First-principles data

## Cu₇Ag (C2/m)
DFT-r2SCAN results
energy above hull: 56 meV/atom
cohesive energy: 3.71 eV/atom
states at Fermi level: 0.28 per eV per atom
unenhanced Sommerfeld coefficient: 5.36 mJ/(mol K²)
density: 9.41 g/cm³

## Mo₂Pd₄Pt₃ (P1̄)
DFT-r2SCAN results
energy above hull: 62 meV/atom
cohesive energy: 5.14 eV/atom
states at Fermi level: 0.71 per eV per atom
unenhanced Sommerfeld coefficient: 15.03 mJ/(mol K²)
density: 14.79 g/cm³
formation energy with spin-orbit coupling: -0.170 eV/atom

## Ca₅Mg₃ (Cmmm)
DFT-r2SCAN results
energy above hull: 48 meV/atom
cohesive energy: 1.97 eV/atom
states at Fermi level: 0.92 per eV per atom
unenhanced Sommerfeld coefficient: 17.36 mJ/(mol K²)
density: 1.66 g/cm³

## Cu₅As (Cmmm)
DFT-r2SCAN results
energy above hull: 34 meV/atom
cohesive energy: 3.69 eV/atom
states at Fermi level: 0.30 per eV per atom
unenhanced Sommerfeld coefficient: 4.32 mJ/(mol K²)
density: 8.85 g/cm³

## LiRuO₂ (Pnnm)
DFT-r2SCAN results
energy above hull: 93 meV/atom
cohesive energy: 4.81 eV/atom
states at Fermi level: 0.39 per eV per atom
unenhanced Sommerfeld coefficient: 3.64 mJ/(mol K²)
density: 6.70 g/cm³

## MnPa₆Br₁₅ (Im3̄m)
r²SCAN+U+rVV10 results
energy above hull: 143 meV/atom
states at Fermi level: 0.34 per eV per atom
unenhanced Sommerfeld coefficient: 17.6 mJ/(mol K²)
density: 6.17 g/cm³
formation energy with spin-orbit coupling: -1.343 eV/atom

## Au₆Sn₂Si (P2₁/c)
DFT-r2SCAN results
energy above hull: 95 meV/atom
cohesive energy: 3.50 eV/atom
states at Fermi level: 0.36 per eV per atom
unenhanced Sommerfeld coefficient: 7.74 mJ/(mol K²)
density: 13.24 g/cm³
formation energy with spin-orbit coupling: 0.025 eV/atom

## CaMg₉Zn₃ (C2/m)
DFT-r2SCAN results
energy above hull: 8 meV/atom
cohesive energy: 1.77 eV/atom
states at Fermi level: 0.35 per eV per atom
unenhanced Sommerfeld coefficient: 10.7 mJ/(mol K²)
density: 2.74 g/cm³

## MnCo₃ (Pm3̄m)
DFT-r2SCAN results
energy above hull: 141 meV/atom
cohesive energy: 4.32 eV/atom
states at Fermi level: 0.82 per eV per atom
unenhanced Sommerfeld coefficient: 7.72 mJ/(mol K²)
density: 8.21 g/cm³

## Tl₃InNp₂S₆ (C2/m)
r²SCAN+rVV10 results
energy above hull: 45 meV/atom
cohesive energy: 4.36 eV/atom
states at Fermi level: 0.03 per eV per atom
unenhanced Sommerfeld coefficient: 0.7 mJ/(mol K²)
density: 7.36 g/cm³
formation energy with spin-orbit coupling: -1.101 eV/atom

## Cu3Ga2Cr12Se24 (I-4m2)
DFT-r2SCAN results
energy above hull: 2 meV/atom
cohesive energy: 3.68 eV/atom
states at Fermi level: 0.31 per eV per atom
unenhanced Sommerfeld coefficient: 29.9 mJ/(mol K²)
density: 5.55 g/cm³

## In₄GeS₃ (I4/mmm)
DFT-r2SCAN results
energy above hull: 102 meV/atom
cohesive energy: 3.23 eV/atom
states at Fermi level: 0.24 per eV per atom
unenhanced Sommerfeld coefficient: 4.56 mJ/(mol K²)
density: 5.89 g/cm³

## CrRhPt₂ (I4̄m2)
DFT-r2SCAN results
energy above hull: 53 meV/atom
cohesive energy: 5.33 eV/atom
states at Fermi level: 1.06 per eV per atom
unenhanced Sommerfeld coefficient: 10.00 mJ/(mol K²)
density: 15.71 g/cm³
formation energy with spin-orbit coupling: -0.255 eV/atom

## La₂Cu₄GaAl (P3̄m1)
DFT-r2SCAN results
energy above hull: 38 meV/atom
cohesive energy: 4.08 eV/atom
states at Fermi level: 0.69 per eV per atom
unenhanced Sommerfeld coefficient: 13.04 mJ/(mol K²)
density: 6.63 g/cm³

## LaAg (Cmcm)
DFT-r2SCAN results
energy above hull: 10 meV/atom
cohesive energy: 3.66 eV/atom
states at Fermi level: 0.90 per eV per atom
unenhanced Sommerfeld coefficient: 4.26 mJ/(mol K²)
density: 7.13 g/cm³
experimental value: LaAg (Pm-3m): Sommerfeld coefficient 9.9 mJ/(mol K²)

## Y₆C₂N (C2/m)
r²SCAN+rVV10 results
energy above hull: 21 meV/atom
cohesive energy: 5.86 eV/atom
states at Fermi level: 0.54 per eV per atom
unenhanced Sommerfeld coefficient: 11.43 mJ/(mol K²)
density: 4.76 g/cm³

## Hf₃Zr₂N₄ (C2/m)
DFT-r2SCAN results
energy above hull: 44 meV/atom
cohesive energy: 7.24 eV/atom
states at Fermi level: 0.33 per eV per atom
unenhanced Sommerfeld coefficient: 6.93 mJ/(mol K²)
density: 10.9 g/cm³
formation energy with spin-orbit coupling: -1.724 eV/atom

## Fe₂Pt₆B (Fm3̄m)
DFT-r2SCAN results
energy above hull: 45 meV/atom
cohesive energy: 5.77 eV/atom
states at Fermi level: 0.30 per eV per atom
unenhanced Sommerfeld coefficient: 6.30 mJ/(mol K²)
density: 16.69 g/cm³
formation energy with spin-orbit coupling: -0.230 eV/atom

## CaB₂C (P4₂/mbc)
DFT-r2SCAN results
energy above hull: 68 meV/atom
cohesive energy: 5.87 eV/atom
states at Fermi level: 0.24 per eV per atom
unenhanced Sommerfeld coefficient: 2.28 mJ/(mol K²)
density: 2.77 g/cm³

## D022 HfAl₃
DFT-r2SCAN results
energy above hull: 14 meV/atom
cohesive energy: 4.71 eV/atom
states at Fermi level: 0.29 per eV per atom
unenhanced Sommerfeld coefficient: 2.72 mJ/(mol K²)
density: 6.33 g/cm³
formation energy with spin-orbit coupling: -0.426 eV/atom

## Zr₄Ag₅ (I4/mmm)
DFT-r2SCAN results
energy above hull: 120 meV/atom
cohesive energy: 4.11 eV/atom
states at Fermi level: 0.65 per eV per atom
unenhanced Sommerfeld coefficient: 13.86 mJ/(mol K²)
density: 8.36 g/cm³

## Ag₄AuZn₈ (Pmm2)
DFT-r2SCAN results
energy above hull: 63 meV/atom
cohesive energy: 2.08 eV/atom
states at Fermi level: 0.21 per eV per atom
unenhanced Sommerfeld coefficient: 6.5 mJ/(mol K²)
density: 9.45 g/cm³
formation energy with spin-orbit coupling: -0.030 eV/atom

## MoNi₁₄Pt (Amm2)
DFT-r2SCAN results
energy above hull: 82 meV/atom
cohesive energy: 4.74 eV/atom
states at Fermi level: 1.05 per eV per atom
unenhanced Sommerfeld coefficient: 39.7 mJ/(mol K²)
density: 10.26 g/cm³
formation energy with spin-orbit coupling: 0.033 eV/atom

## Gd5Ru2 (C2/c)
DFT-r2SCAN results
energy above hull: 0.0 meV/atom
cohesive energy: 4.94 eV/atom
states at Fermi level: 0.74 per eV per atom
unenhanced Sommerfeld coefficient: 12.18 mJ/(mol K²)
density: 8.81 g/cm³

## Pd₈Bi₂As (C2/m)
DFT-r2SCAN results
energy above hull: 37 meV/atom
cohesive energy: 3.92 eV/atom
states at Fermi level: 0.47 per eV per atom
unenhanced Sommerfeld coefficient: 12.1 mJ/(mol K²)
density: 11.86 g/cm³
formation energy with spin-orbit coupling: -0.221 eV/atom

## Ga7Al2 (P-31m)
DFT-r2SCAN results
energy above hull: 126 meV/atom
cohesive energy: 2.88 eV/atom
states at Fermi level: 0.36 per eV per atom
unenhanced Sommerfeld coefficient: 7.65 mJ/(mol K²)
density: 5.79 g/cm³

## LaPd₃Si (Imma)
DFT-r2SCAN results
energy above hull: 83 meV/atom
cohesive energy: 5.01 eV/atom
states at Fermi level: 0.50 per eV per atom
unenhanced Sommerfeld coefficient: 5.85 mJ/(mol K²)
density: 8.23 g/cm³

## MgAu₄Zn₂Ga (R3̄m)
DFT-r2SCAN results
energy above hull: 60 meV/atom
cohesive energy: 2.92 eV/atom
states at Fermi level: 0.24 per eV per atom
unenhanced Sommerfeld coefficient: 4.56 mJ/(mol K²)
density: 12.89 g/cm³
formation energy with spin-orbit coupling: -0.281 eV/atom

## 3R-CaSi2 (R-3m)
DFT-r2SCAN results
energy above hull: 0.0 meV/atom
cohesive energy: 4.24 eV/atom
states at Fermi level: 0.22 per eV per atom
unenhanced Sommerfeld coefficient: 1.56 mJ/(mol K²)
density: 2.38 g/cm³
experimental value: CaSi2 (C12, R-3m): density 2.5 g/cm³

## SrMg₃In (P2₁/m)
DFT-r2SCAN results
energy above hull: 61 meV/atom
cohesive energy: 2.06 eV/atom
states at Fermi level: 0.46 per eV per atom
unenhanced Sommerfeld coefficient: 5.45 mJ/(mol K²)
density: 3.20 g/cm³

## ZrRh2 (Pnma)
DFT-r2SCAN results
energy above hull: 22 meV/atom
cohesive energy: 6.33 eV/atom
states at Fermi level: 0.53 per eV per atom
unenhanced Sommerfeld coefficient: 3.72 mJ/(mol K²)
density: 10.23 g/cm³

## Pd₃CdH (Pm3̄m)
DFT-r2SCAN results
energy above hull: 0.0 meV/atom
cohesive energy: 3.45 eV/atom
states at Fermi level: 0.55 per eV per atom
unenhanced Sommerfeld coefficient: 6.50 mJ/(mol K²)
density: 10.92 g/cm³